{"compound": "HgCu2Rb3Cl9", "space_group": "P-3m1, No. 164", "method": "r²SCAN+U+rVV10", "net moment per formula unit [μB]": 0.00}
{"compound": "MnScInTe3", "space_group": "Cmcm", "method": "r²SCAN+rVV10", "net moment per formula unit [μB]": 0.00}
{"compound": "EuCo6Si6", "space_group": "Immm", "method": "PBE+U", "remark": "another spin order may be lower", "net moment per formula unit [μB]": 6.54}
{"compound": "LaBeB3O7", "space_group": "Pc", "method": "r²SCAN", "net moment per formula unit [μB]": 0.00}
{"compound": "C15 Co2Nb", "method": "r²SCAN0", "remark": "in its own antiferromagnetic order", "net moment per formula unit [μB]": 0.00}
{"compound": "RuF2I2", "space_group": "Cmmm, No. 65", "method": "GGA-PBEsol", "remark": "not the ground state", "net moment per formula unit [μB]": 0.18}
{"compound": "FeCl2", "space_group": "R-3m, No. 166", "method": "GGA-PBE", "remark": "other calculations of this phase find no net moment", "net moment per formula unit [μB]": 4.00}
{"compound": "Na3NO4", "space_group": "R3c", "method": "GGA-PBEsol", "net moment per formula unit [μB]": 0.00}
{"compound": "NpCu2Sr2Se5", "space_group": "C2/m, No. 12", "method": "r²SCAN+rVV10", "net moment per formula unit [μB]": 0.00}
{"compound": "NaTlRhMo2O15P3", "space_group": "P1, No. 1", "method": "r²SCAN+U", "net moment per formula unit [μB]": 2.00}
{"compound": "Sc2Ge", "space_group": "Pnma, No. 62", "method": "r²SCAN", "net moment per formula unit [μB]": 0.00}
{"compound": "GaRhLa", "space_group": "Pnma, No. 62", "method": "GGA-PBE", "net moment per formula unit [μB]": 0.00}
{"compound": "Pt3NaO6", "space_group": "Cmmm, No. 65", "method": "GGA-PBEsol", "net moment per formula unit [μB]": 0.00}
{"compound": "AgMgGaSe3", "space_group": "Cm", "method": "r²SCAN+rVV10", "net moment per formula unit [μB]": 0.00}
{"compound": "RuHf15Ge16", "space_group": "Cm, No. 8", "method": "GGA-PBEsol", "net moment per formula unit [μB]": 0.00}
{"compound": "LaCoGe2", "space_group": "Cmcm", "method": "r²SCAN", "net moment per formula unit [μB]": 0.00}
{"compound": "GaSi3C3N", "space_group": "C222_1, No. 20", "method": "r²SCAN", "net moment per formula unit [μB]": 0.00}
{"compound": "V5Sr3O12", "space_group": "Ia-3d, No. 230", "method": "r²SCAN+U", "net moment per formula unit [μB]": 7.0}
{"compound": "cubic TiS2", "method": "r²SCANh", "net moment per formula unit [μB]": 0.00}
{"compound": "CoPdCu2N", "space_group": "P4/mmm", "method": "DFT-LDA", "remark": "another spin order may be lower", "net moment per formula unit [μB]": 1.06}
{"compound": "Co3FeDy2", "space_group": "R-3m, No. 166", "method": "r²SCAN", "remark": "4f moments left out", "net moment per formula unit [μB]": 5.00}
{"compound": "Ni2Cs2Ge2O7", "space_group": "P-31m, No. 162", "method": "r²SCAN", "net moment per formula unit [μB]": 0.00}
{"compound": "RuCoLaBaO6", "space_group": "R3, No. 146", "method": "r²SCAN+U", "net moment per formula unit [μB]": 0.00}
{"compound": "C12H16Cl2CuN4O2", "space_group": "P-1", "method": "rVV10", "remark": "other calculations of this phase find no net moment", "net moment per formula unit [μB]": 1.00}